First-principles data

With DFT-r2SCAN, we obtain for EuRh6Si4 (P-6m2, No. 187) a zz component of the Eu electric-field-gradient tensor in its principal axis system of -6.53 ×10²¹ V/m², a η of the EFG at Eu of 0.00, an unsigned quadrupole coupling constant (QCC) of Eu of 142 MHz and a position of the highest-frequency peak in the europium NQR spectrum of 42.7 MHz.
With DFT-r2SCAN, we obtain for Yb2Si2O7 (C2/m) a zz component of the Si electric-field-gradient tensor in its principal axis system of 2.02 ×10²¹ V/m² and a η of the EFG at Si of 0.28.
Calculations on Rb4MoF10 (Cm, No. 8) with DFT-r2SCAN yield a zz component of the Mo electric-field-gradient tensor in its principal axis system of 8.41 ×10²¹ V/m², a η of the EFG at Mo of 0.19, an unsigned quadrupole coupling constant (QCC) of Mo of 4.48 MHz and a position of the highest-frequency peak in the molybdenum NQR spectrum of 1.33 MHz.
With r2SCAN+rVV10, we obtain for Cs6TeI2Br2 (C2/m) a zz component of the Br electric-field-gradient tensor in its principal axis system of 0.99 ×10²¹ V/m², a η of the EFG at Br of 0.65, an unsigned quadrupole coupling constant (QCC) of Br of 7.40 MHz and a position of the highest-frequency peak in the bromine NQR spectrum of 3.95 MHz.
With r2SCAN+rVV10, we obtain for RbNbOCl4 (C2, No. 5) a zz component of the Rb electric-field-gradient tensor in its principal axis system of 1.85 ×10²¹ V/m², a η of the EFG at Rb of 1, an unsigned quadrupole coupling constant (QCC) of Rb of 5.97 MHz, a position of the highest-frequency peak in the rubidium NQR spectrum of 3.44 MHz, a zz component of the Nb electric-field-gradient tensor in its principal axis system of -9.88 ×10²¹ V/m² and a η of the EFG at Nb of 0.27.
With DFT-r2SCAN, we obtain for Ce2ONSe (P3m1, No. 156) a zz component of the O electric-field-gradient tensor in its principal axis system of -0.64 ×10²¹ V/m², a η of the EFG at O of 0.00, an unsigned quadrupole coupling constant (QCC) of O of 0.397 MHz, a position of the highest-frequency peak in the oxygen NQR spectrum of 0.119 MHz, a zz component of the N electric-field-gradient tensor in its principal axis system of -0.61 ×10²¹ V/m² and a η of the EFG at N of 0.00.
Calculations on PdRhTe6 (R-3, No. 148) with r2SCAN+rVV10 yield a zz component of the Pd electric-field-gradient tensor in its principal axis system of -1.90 ×10²¹ V/m², a η of the EFG at Pd of 0.00, an unsigned quadrupole coupling constant (QCC) of Pd of 30.3 MHz, a position of the highest-frequency peak in the palladium NQR spectrum of 9.10 MHz, a zz component of the Rh electric-field-gradient tensor in its principal axis system of -2.45 ×10²¹ V/m² and a η of the EFG at Rh of 0.00.
With DFT-r2SCAN, we obtain for PbVO2(SeO3)F (Pbca, No. 61) a zz component of the Se electric-field-gradient tensor in its principal axis system of -37.8 ×10²¹ V/m², a η of the EFG at Se of 0.29, a zz component of the F electric-field-gradient tensor in its principal axis system of 4.59 ×10²¹ V/m² and a η of the EFG at F of 0.61.
With DFT-r2SCAN, we obtain for TiVFe (Cmcm, No. 63) a zz component of the Ti electric-field-gradient tensor in its principal axis system of 1.44 ×10²¹ V/m², a η of the EFG at Ti of 0.99, an unsigned quadrupole coupling constant (QCC) of Ti of 8.59 MHz, a position of the highest-frequency peak in the titanium NQR spectrum of 1.65 MHz, a zz component of the V electric-field-gradient tensor in its principal axis system of 1.32 ×10²¹ V/m² and a η of the EFG at V of 0.89.
With r2SCAN+rVV10, we obtain for Tl2CaBr8 (C2/m) a zz component of the Tl electric-field-gradient tensor in its principal axis system of -17.3 ×10²¹ V/m², a η of the EFG at Tl of 0.32, a zz component of the Ca electric-field-gradient tensor in its principal axis system of -0.50 ×10²¹ V/m², a η of the EFG at Ca of 0.29, an unsigned quadrupole coupling constant (QCC) of Ca of 0.497 MHz and a position of the highest-frequency peak in the calcium NQR spectrum of 0.106 MHz.
Calculations on TlMgNpBr6 (P-31c, No. 163) with r2SCAN+U yield a zz component of the Br electric-field-gradient tensor in its principal axis system of -11.0 ×10²¹ V/m², a η of the EFG at Br of 0.29, an unsigned quadrupole coupling constant (QCC) of Br of 81.8 MHz and a position of the highest-frequency peak in the bromine NQR spectrum of 41.5 MHz.
With DFT-r2SCAN, we obtain for Y12Ni6Zn (Im-3, No. 204) a zz component of the Y electric-field-gradient tensor in its principal axis system of -3.13 ×10²¹ V/m², a η of the EFG at Y of 0.61, a zz component of the Ni electric-field-gradient tensor in its principal axis system of -5.59 ×10²¹ V/m², a η of the EFG at Ni of 0.99, an unsigned quadrupole coupling constant (QCC) of Ni of 21.9 MHz and a position of the highest-frequency peak in the nickel NQR spectrum of 12.6 MHz.
With DFT-r2SCAN, we obtain for KAg2Be2F7 (R32, No. 155) a zz component of the K electric-field-gradient tensor in its principal axis system of -3.40 ×10²¹ V/m², a η of the EFG at K of 0.00, an unsigned quadrupole coupling constant (QCC) of K of 4.95 MHz, a position of the highest-frequency peak in the potassium NQR spectrum of 2.48 MHz, a zz component of the Ag electric-field-gradient tensor in its principal axis system of -5.62 ×10²¹ V/m² and a η of the EFG at Ag of 0.00.
Calculations on Ca2Pt3AgSn4 (P-4m2, No. 115) with DFT-r2SCAN yield a zz component of the Ca electric-field-gradient tensor in its principal axis system of 0.81 ×10²¹ V/m², a η of the EFG at Ca of 0.49, an unsigned quadrupole coupling constant (QCC) of Ca of 0.795 MHz, a position of the highest-frequency peak in the calcium NQR spectrum of 0.166 MHz, a zz component of the Ag electric-field-gradient tensor in its principal axis system of 2.03 ×10²¹ V/m² and a η of the EFG at Ag of 0.00.
Calculations on SrAgTeI (R-3m, No. 166) with r2SCAN+rVV10 yield a zz component of the Ag electric-field-gradient tensor in its principal axis system of -0.32 ×10²¹ V/m², a η of the EFG at Ag of 0.00, a zz component of the Sr electric-field-gradient tensor in its principal axis system of 0.48 ×10²¹ V/m², a η of the EFG at Sr of 0.00, an unsigned quadrupole coupling constant (QCC) of Sr of 3.52 MHz and a position of the highest-frequency peak in the strontium NQR spectrum of 0.587 MHz.
With DFT-r2SCAN, we obtain for AgCrTiS4 (Cm, No. 8) a zz component of the Ag electric-field-gradient tensor in its principal axis system of -2.35 ×10²¹ V/m², a η of the EFG at Ag of 0.07, a zz component of the Cr electric-field-gradient tensor in its principal axis system of 1.00 ×10²¹ V/m², a η of the EFG at Cr of 0.43, an unsigned quadrupole coupling constant (QCC) of Cr of 3.64 MHz and a position of the highest-frequency peak in the chromium NQR spectrum of 1.88 MHz.
Calculations on Na2BaS2 (P-3m1, No. 164) with r2SCAN+rVV10 yield a zz component of the Na electric-field-gradient tensor in its principal axis system of 0.084 ×10²¹ V/m², a η of the EFG at Na of 0.00, an unsigned quadrupole coupling constant (QCC) of Na of 0.212 MHz, a position of the highest-frequency peak in the sodium NQR spectrum of 0.106 MHz, a zz component of the Ba electric-field-gradient tensor in its principal axis system of 0.77 ×10²¹ V/m² and a η of the EFG at Ba of 0.00.
Calculations on La3Pt7Cu2 (R-3m) with DFT-r2SCAN yield a zz component of the Cu electric-field-gradient tensor in its principal axis system of -4.66 ×10²¹ V/m², a η of the EFG at Cu of 0.00, an unsigned quadrupole coupling constant (QCC) of Cu of 24.8 MHz and a position of the highest-frequency peak in the copper NQR spectrum of 12.4 MHz.
With r2SCAN+rVV10, we obtain for C19H18OS (P-1) a zz component of the O electric-field-gradient tensor in its principal axis system of 13.9 ×10²¹ V/m², a η of the EFG at O of 0.20, an unsigned quadrupole coupling constant (QCC) of O of 8.61 MHz, a position of the highest-frequency peak in the oxygen NQR spectrum of 2.56 MHz, a zz component of the S electric-field-gradient tensor in its principal axis system of -24.6 ×10²¹ V/m² and a η of the EFG at S of 0.73.
With r2SCAN+rVV10, we obtain for RbKSnCl4 (I4mm, No. 107) a zz component of the Rb electric-field-gradient tensor in its principal axis system of -2.31 ×10²¹ V/m², a η of the EFG at Rb of 0.00, an unsigned quadrupole coupling constant (QCC) of Rb of 7.47 MHz, a position of the highest-frequency peak in the rubidium NQR spectrum of 3.73 MHz, a zz component of the K electric-field-gradient tensor in its principal axis system of -1.38 ×10²¹ V/m² and a η of the EFG at K of 0.00.
Calculations on ScCo2B6 (Immm) with DFT-r2SCAN yield a zz component of the Sc electric-field-gradient tensor in its principal axis system of 3.65 ×10²¹ V/m², a η of the EFG at Sc of 0.57, an unsigned quadrupole coupling constant (QCC) of Sc of 19.4 MHz, a position of the highest-frequency peak in the scandium NQR spectrum of 4.02 MHz, a zz component of the Co electric-field-gradient tensor in its principal axis system of -2.71 ×10²¹ V/m² and a η of the EFG at Co of 0.59.
With r2SCAN+rVV10, we obtain for Bi3Te2Se (P-3m1, No. 164) a zz component of the Se electric-field-gradient tensor in its principal axis system of -9.82 ×10²¹ V/m² and a η of the EFG at Se of 0.00.
With r2SCAN+rVV10, we obtain for paralaurionite (Pb(OH)Cl) a zz component of the H electric-field-gradient tensor in its principal axis system of 4.25 ×10²¹ V/m², a η of the EFG at H of 0.01, an unsigned quadrupole coupling constant (QCC) of H of 0.294 MHz, a position of the highest-frequency peak in the hydrogen NQR spectrum of 0.221 MHz, a zz component of the Cl electric-field-gradient tensor in its principal axis system of 3.82 ×10²¹ V/m² and a η of the EFG at Cl of 0.65.
Calculations on K2Tl2Te2Se (C2/m, No. 12) with r2SCAN+rVV10 yield a zz component of the Te electric-field-gradient tensor in its principal axis system of -15.8 ×10²¹ V/m², a zz component of the Se electric-field-gradient tensor in its principal axis system of 50.0 ×10²¹ V/m² and a η of the EFG at Se of 0.00.